First-principles data

Sc2ZrCoCu2Al3(010) slab (space group Amm2, no. 38), 5.7 Å thin film | PBEsol+DMFT | electronic heat capacity coefficient γ 18.837 mJ/(mol K²)
TaMoC2 (space group P-6m2, no. 187), 2:2 superlattice | PBEsol+DMFT | electronic heat capacity coefficient γ 3.452 mJ/(mol K²)
Sc2TiN3 (space group P-3m1) | r2SCAN, harmonic | ratio of the lowest phonon gap's upper edge to its lower (1 if there is no gap) by r2SCAN 1 | zero-point energy by r2SCAN 73.0 meV per atom | vibrational entropy at 298 K by r2SCAN 87.0 J/(mol K)
Ba2BiMgS5 (space group Cmc21, no. 36) | r2SCAN+rVV10 | energy above hull 100 meV/atom | cohesive energy 4.22 eV/atom | states at Fermi level 0.51 per eV per atom | unenhanced Sommerfeld coefficient 10.80 mJ/(mol K²) | density 4.66 g/cm³ | formation energy with spin-orbit coupling -1.490 eV/atom
HoCr2Si2 (space group I4/mmm) | r2SCAN meta-GGA | vibrational entropy (50 K) 9.0 J/(mol K) | vibrational entropy (100 K) 36.5 J/(mol K) | vibrational entropy (200 K) 91.5 J/(mol K) | vibrational entropy (298 K) 133.5 J/(mol K) | vibrational entropy (600 K) 215.0 J/(mol K) | vibrational entropy (1000 K) 277.5 J/(mol K)
Co3Ni3Ru2 (space group Pmmm) | PBEsol+DMFT | electronic heat capacity coefficient γ 44.152 mJ/(mol K²)
Cr3Se4 (space group R-3, no. 148) | PBEsol+DMFT | electronic heat capacity coefficient γ 12.012 mJ/(mol K²)
CoPt3 (space group P4/nmm, no. 129), lattice parameters set to CoMn3 values | PBEsol+DMFT | electronic heat capacity coefficient γ 18.056 mJ/(mol K²)
CoNiCu3 (space group R-3m, no. 166), double counting: fixed, bands: pbesol, kelvin: 600 | PBEsol+DMFT at 600 K with a fixed double counting | magnetic ions' share of the states at the poorer edge of the gap by DMFT, taken as 0 if there is no gap or a wide band sets it 0.00 % | electronic heat capacity coefficient by DMFT 35 mJ/(mol K²)
Tb4ZrAl15 (space group R-3m) | r2SCAN meta-GGA | energy above hull 33 meV/atom | states at Fermi level 0.26 per eV per atom | unenhanced Sommerfeld coefficient 12.2 mJ/(mol K²) | density 5.02 g/cm³
KTlBr2 (space group P4/mmm, no. 123) | r2SCAN meta-GGA | mean linear thermal expansion coefficient at 300 K 34.45 10⁻⁶/K | mean Grüneisen parameter at 300 K 1.640 | heat capacity at constant pressure at 300 K 103.64 J/(mol K) | entropy at 298.15 K 218.76 J/(mol K)
VWSi2C4 (space group P3m1, no. 156), lattice parameters set to NbWSi2C4 values | PBEsol+DMFT | electronic heat capacity coefficient γ 6.848 mJ/(mol K²)